Computed values

Compound  Space group  Theory  Result
IrGe4(0001) [P3_121]/K2Pt(111) [Fm-3m] junction  -  r2SCAN+rVV10  d_min (film–substrate) 2.36 Å; interface dipole potential 3.16 eV
Cs2NaRuC6N6  Fm-3m  DFT-PBEsol  volume 21.7 Å3/atom